First-principles data

With r²SCAN, we obtain for Mg3Zr12Zn (P4/mmm, no. 123) a Tc with μ* = 0.10 of 2.7 K and a Tc with μ* = 0.16 of 1.0 K. Calculations on AgMgSn2Se4 (P2/m, no. 10) with r²SCAN yield a density of states at the Fermi level of 0.18 per eV per atom. Calculations on Li2GaH5 (I41/amd, no. 141) with r²SCAN yield an in-plane electron effective mass m*ab of 0.55 m₀ and a me* along c of 0.80 m₀. Calculations on Mg3Ga8 (C2/m, no. 12) with r²SCAN (remark: metallic, and in good metals electrons carry most of the heat) yield a ratio of bulk to shear moduli (K/G) of 3.76, a speed of sound (longitudinal) of 3.87 km/s, a transverse speed of sound of 1.72 km/s, an average sound velocity of 1.94 km/s, a TD of 219 K and a κL,min of 0.58 W m⁻¹ K⁻¹. With WC, we obtain for Rb2KInBr4 (P2/m, no. 10) (ε_[001] = +1%, uniaxial) a ΔE vs. the undeformed cell of 0.148 meV per atom and a σ_uniaxial (tensile > 0) of 0.126 GPa. With r²SCAN+rVV10, we obtain for a film of monoclinic CuAl (11-2) on tetragonal AgInS2 (101) a shortest interatomic distance across the interface of 2.29 Å and an interface dipole barrier of -0.52 eV. With r²SCAN, we obtain for Fe2RuIr9 (P4/mmm) a largest spin magnetic moment in an atom-centered sphere of 3.27 μB. Calculations on BaV2(P2O7)2 (C2/c) with r²SCAN+U yield a spin splitting between the valence band edges of 0.22 eV and an opposite-spin conduction band edge above the CBM of 0.01 eV. With HSE, we obtain for GeVO4 (I41md) a computed minimum direct band gap of 2.88 eV. Calculations on interstitial H in Ag2GaBS4 (I-4) with r²SCAN with HSE06 band edges yield an E(+1/-1) - E_VBM of 1.37 eV and an E_CBM - E(+1/-1) of 1.45 eV. With r²SCAN, we obtain for TiVGeC (P-3m1, no. 164) a Vzz(Ti) of 1.56 ×10²¹ V/m², an EFG asymmetry parameter η at the Ti site of 0.00, a magnitude of e²qQ/h at the Ti site of 9.31 MHz, a highest nuclear quadrupole resonance frequency of titanium of 1.99 MHz, a Vzz(V) of -0.60 ×10²¹ V/m² and an EFG asymmetry parameter η at the V site of 0.00. Calculations on amorphous In62Ge18Sn13Zn7 oxide with r²SCAN+rVV10 (remark: a learned potential made the glass; this method failed its lab check; its conductivities tend to be low) yield an AF thermal conductivity at room temperature of 0.737 W m⁻¹ K⁻¹ and a thermal diffusivity α at room temperature of 0.299 mm²/s. With r²SCAN, we obtain for Y3Ni4Zn2 (C2/m, no. 12) a shear modulus G of 34.1 GPa, a tensile modulus of 91.8 GPa, a negative ratio of transverse to axial strain of 0.35, a density of 6.68 g/cm3, a B of 99.0 GPa and a universal anisotropic index of 0.71. With r²SCAN shifted to the HSE06 gap, we obtain for Na7O2I3 (I4/mmm, no. 139) a direct absorption onset at α = 1 μm⁻¹ of 3.61 eV, a computed offset of the absorption onset above the band gap of 0.06 eV, a direct absorption onset at α = 10 μm⁻¹ of 5.09 eV, a coefficient of direct absorption for 589 nm light of 0.00 per μm and a theoretical maximum power conversion efficiency of a 0.5 μm thick solar cell from direct absorption of 0.8 %. With r²SCAN, we obtain for Ca2RhIrZn (Imm2, no. 44) a formation energy from the elements of -0.48 eV per atom. Calculations on NiAs-type VP with r²SCAN+SOC yield a V orbital magnetic moment (spin quantization axis along [120]) of -0.010 μB and a local orbital moment on V for spin quantisation along the c axis of -0.017 μB. With r²SCAN+SOC, we obtain for Cr6Ni16Si7 G phase a spin-only magnetisation of 0.29 T. With r²SCAN, we obtain for V4GaAl (P4/mmm, no. 123) an average volume per atom of 14.0 Å3/atom. Calculations on a random solid solution of TiSi0.75B0.25 (Pnma, no. 62) with r²SCAN yield an average volume per atom of 13.7 Å3/atom. Calculations on Pd3Cd (Pm-3m, no. 221) (fixed Pd3In cell) with GGA-PBEsol yield a bulk modulus B0 of 159 GPa. With HSE, we obtain for RbBaPS4(101) surface (Pnma, no. 62) (outermost layer Rb, subsurface 2 S, from the bulk band edges) an E_vac − E_CBM of 2.12 eV. With r²SCAN+SOC, we obtain for Mg4LaSi3 (P4/mmm, no. 123) a near-Fermi-level density of states (DOS, window half-width ≈ 0.2 eV) of 0.291 states/eV per atom. Calculations on Sc2ZrNi4Si4 (Immm, no. 71) with r²SCAN yield a bare intraband plasma frequency ħω_p of 2.87 eV, a minimum unscreened plasma energy over polarizations of 2.31 eV, a lowest volume plasmon energy Ep of 17.87 eV, a percentage of solar radiation absorbed by an opaque slab of 48 %, a T_lum (film thickness 10 nm) of 24 % and a hyperbolic window width of 0.00 eV. Calculations on Ba2Rh4InSn3 (P-4m2) with r²SCAN yield an average volume per atom of 23.3 Å3/atom. Calculations on W2Mo2C3(20-21) surface (P63/mmc, no. 194) with r²SCAN yield a vacuum work function of 4.90 eV. With r²SCAN, we obtain for CaLaRhGa (Amm2) a mean atoms-in-molecules (AIM) basin volume for Ca of 15.4 Å3, a mean atoms-in-molecules (AIM) basin volume for La of 25.1 Å3, a mean atoms-in-molecules (AIM) basin volume for Rh of 29.9 Å3 and a mean atoms-in-molecules (AIM) basin volume for Ga of 29.1 Å3. With r²SCAN, we obtain for calcite CaCO3 (R-3c, no. 167) a Fröhlich α (electrons) of 6.37, a hole polaron coupling constant (Froehlich alpha) of 8.86 and an average LO phonon energy of 50 meV. Calculations on Cs3HIBr (P21/m, no. 11) with r²SCAN+rVV10 shifted to the HSE06 gap yield a direct absorption onset at α = 1 μm⁻¹ of 4.23 eV, a computed offset of the absorption onset above the band gap of 0.41 eV, a direct absorption onset at α = 10 μm⁻¹ of 4.91 eV, a coefficient of direct absorption for 589 nm light of 0.00 per μm and a theoretical maximum power conversion efficiency of a 0.5 μm thick solar cell from direct absorption of 0.0 %. Calculations on TlCuZrSe3 (Cmcm) (temperature: 900, bands: hse06, carriers: holes, doping: 19) with AMSET without the carriers' screening of phonons (r²SCAN's bands fitted to HSE06's, with spin-orbit coupling) yield a thermoelectric power from AMSET for 10¹⁹ holes/cm³ at 900 K of 422 μV/K, a (S²σ)_max for hole doping (AMSET, T = 900 K) of 6.4 μW/(cm K²), a peak thermoelectric power factor (PF) for holes along the most favorable axis calculated with AMSET at 900 K of 10.4 μW/(cm K²), an AMSET p-type PF_best/PF_worst at 900 K and the optimal doping for the best axis of 8.9 and a peak p-type ZT at 900 K with an assumed lattice thermal conductivity of 0.42. With r²SCAN, we obtain for Mn16Ge3SbTe8 (Cmmm) a total magnetic moment per atom of 0.00 μB per atom. Calculations on GaAsO4 (I-4) with r²SCAN yield a formation energy from the elements of -1.64 eV per atom. Measurements on GaAsO4 (P3121) find a formation enthalpy of -240.6 kcal/mol (298 K). Calculations on Ca2MgPd4Si3 (P-4m2) with r²SCAN yield a bulk resistivity times mean free path along the axis where the product is largest of 20.0 ×10⁻¹⁶ Ω m².